Simulation summary

Formula	Symmetry	Theory	Remark	Formation energy per atom [eV atom⁻¹]
BaBS3	P21/c	DFT-r2SCAN	-	-1.30
Cu₂ZnZrSe₄	I4̄2m	LAK	doubtful: it includes the strain energy of another functional's geometry	-0.80
CoPtNi2Si5	Imm2	DFT-r2SCAN	-	-0.35
Rb₂ZnCl₄	Pnma	r2SCAN+rVV10	-	-1.99